Calculated properties

r2SCAN+rVV10 gives orthorhombic NpTeCl [Pmmn, #59] a cohesive energy of 4.69 eV/atom, a density of 6.26 g/cm³ and a formation energy with spin-orbit coupling of -1.700 eV/atom.
r2SCAN+rVV10 predicts that monoclinic K3ScNp2Te6 [C2/m, #12] has a cohesive energy of 4.09 eV/atom, a density of 5.50 g/cm³ and a formation energy with spin-orbit coupling of -1.400 eV/atom.
r2SCAN+rVV10 gives Ba8RhAu2 [C2/m] a cohesive energy of 3.17 eV/atom and a density of 4.88 g/cm³.
r2SCAN predicts that trigonal Li2CeAgBi2 [P-3m1, #164] has a cohesive energy of 3.09 eV/atom and a density of 7.83 g/cm³.
r2SCAN predicts that tetragonal CeLuCu2O2Te2 [P4mm, #99] has a cohesive energy of 5.24 eV/atom, a density of 7.98 g/cm³ and a formation energy with spin-orbit coupling of -1.945 eV/atom.
AFQMC gives NaH [R3m] a cohesive energy of 1.988 eV/atom. In the lab, NaH (Fm-3m) shows a cohesive energy of 91.7 kcal/mol.
r2SCAN+rVV10 gives rhombohedral Rb3NaU3Te8 [R-3m, #166] a cohesive energy of 3.91 eV/atom, a density of 5.66 g/cm³ and a formation energy with spin-orbit coupling of -1.128 eV/atom.
r2SCAN gives cubic Ba6Sr2RhPd [Fm-3m, #225] a cohesive energy of 2.74 eV/atom and a density of 3.98 g/cm³.
r2SCAN gives orthorhombic LiAcVN3 [Cmcm, #63] a cohesive energy of 5.24 eV/atom, a density of 7.35 g/cm³ and a formation energy with spin-orbit coupling of -1.212 eV/atom.
r2SCAN predicts that monoclinic Na3MnNp2N6 [C2/m, #12] has a cohesive energy of 4.53 eV/atom, a density of 7.07 g/cm³ and a formation energy with spin-orbit coupling of -0.913 eV/atom.
r2SCAN predicts that cubic YbPt3 [Pm-3m, #221] has a cohesive energy of 5.64 eV/atom, a density of 18.69 g/cm³ and a formation energy with spin-orbit coupling of -0.869 eV/atom.
r2SCAN predicts that tetragonal SrCa2Ag [P4/mmm, #123] has a cohesive energy of 2.33 eV/atom and a density of 3.15 g/cm³.